First-principles data

r2SCAN gives CuPdCo2O4 (#10) (remark: doubtful: two programs disagree under PBEsol) an optical constant k at λ = 193 nm of 1.572.